Formula, Space group, Functional, Electron effective mass [m_0]
monoclinic Li2CoO3, C2/m, r2SCAN+U, 7.60